Simulation summary

* Ba₂Pd₂Ag₁₅ (R3̄m): r2SCAN unit cell volume (hexagonal axes) 1153 Å³, number of formula units Z 3
* Sr₂CuIn₃ (Cm): PET-OMat-S (machine-learned potential) unit-cell volume 336.8 Å³, number of atoms in the cell 12
* Zr₂Nb₃Cd₅ (Amm2): r2SCAN volume of the unit cell (Z = 2) 411.8 Å³, volume per atom 20.59 Å³
* Mg₂Zn₂STe₃ (Pmm2): PBEsol volume of the unit cell 222.8 Å³, number of atoms in the cell 8, volume per atom 27.85 Å³
* Rb₂AuI (R3̄m): r²SCAN+rVV10 volume of the conventional unit cell (hexagonal axes) 532.9 Å³, number of atoms in the cell 12
* In₂GaPSb₂ (I4̄m2): r2SCAN unit-cell volume (Z = 2) 357.4 Å³
* VSn2TaTe8 (P2/m): rev-vdW-DF2 cell volume V 351.4 Å³, number of atoms in the cell 12
* Ca₂CuFeO₃Se (P4/nmm): r2SCAN volume of the conventional unit cell (16 atoms) 225.6 Å³
* Hf2TiO6 (Immm): PBEsol unit cell volume 183.2 Å³, number of atoms in the cell 18, volume per atom 10.18 Å³
* Li3YCrN3 (R-3): r2SCAN volume of the conventional unit cell (hexagonal axes, 48 atoms) 507.8 Å³
* MgLi₂SbS₄ (I4̄2m): r2SCAN unit cell volume (Z = 2) 365.3 Å³, volume per atom 22.83 Å³
* AgInGa₂ (C2/m): PET-OMAD-S (machine-learned potential) unit cell volume (Z = 2) 154.3 Å³